Task: estimate the r2SCAN result for TaN [Pm].
Answer: conventional cell volume (Z = 15) 330.9 Å³

Task: estimate the LDA result for MgCu₂SiSeTe₃ [Cm].
Answer: unit-cell volume 398.7 Å³, number of formula units Z 2 and volume per atom 24.92 Å³

Q: What does PBE+U give for Li₂V₄O₁₁ [C2/m]?
A: The conventional cell volume is 400.9 Å³ and the number of atoms in the cell is 34.

Q: What does r2SCAN give for KPrS₂ [R3̄m] (remark: doubtful: the cell isn't fully relaxed)?
A: The unit cell volume (hexagonal axes) is 336.0 Å³, the number of formula units Z is 3 and the volume per atom is 28.00 Å³.

Task: estimate the r2SCAN+D3(BJ) result for Li₂ZnCl₄ [P4̄2m].
Answer: unit cell volume 153.6 Å³ and number of atoms in the cell 7

Task: estimate the PET-OMat-S (machine-learned potential) result for La₂FeO₄ [I4/mmm].
Answer: unit-cell volume (Z = 2) 194.9 Å³

Task: estimate the r2SCAN result for LaC₂ [I4/mcm].
Answer: cell volume 194.6 Å³ and number of formula units Z 4

Q: What does PBEsol give for PbGeSi4 [Cm] (remark: doubtful: it relaxed to a cell whose proportions differ from the given one's by over 8%)?
A: The volume of the unit cell (Z = 2) is 276.7 Å³.

Q: What does LDA give for CoAg [R3̄m]?
A: The conventional cell volume (hexagonal axes) is 79.81 Å³, the number of formula units Z is 3 and the volume per atom is 13.30 Å³.

Q: What does r2SCAN-L give for FeB-type TiSi [Pnma]?
A: The volume of the conventional unit cell is 117.8 Å³ and the number of atoms in the cell is 8.

Task: estimate the r2SCAN+rVV10 result for CsZn4P3 [R-3m].
Answer: unit cell volume (hexagonal axes) 505.4 Å³ and number of atoms in the cell 24

Q: What does PET-MAD-S 1.6+D3(BJ) (machine-learned potential) give for Bi3InS6 [R3m]?
A: The volume of the conventional unit cell (hexagonal axes) is 746.0 Å³ and the number of formula units Z is 3.

Task: estimate the r2SCAN+rVV10 result for BiPtO4 [R-3m].
Answer: conventional cell volume (hexagonal axes, Z = 3) 216.7 Å³

Q: What does r2SCAN give for YMg₃Ru [P2₁/m]?
A: The unit-cell volume is 219.5 Å³ and the number of atoms in the cell is 10.

Task: estimate the r2SCAN+U result for BaMg₂V₂O₈ [I4₁/acd].
Answer: unit-cell volume 1303 Å³, number of formula units Z 8 and volume per atom 12.53 Å³

Q: What does r2SCAN give for GaSi₃ [P3̄m1]?
A: The volume of the unit cell (16 atoms) is 325.3 Å³.